At the PBEsol+DMFT level, KTiTe2 [R3m, no. 160] (on the lattice of KZrTe2) shows an electronic heat capacity coefficient γ of 27.460 mJ/(mol K²).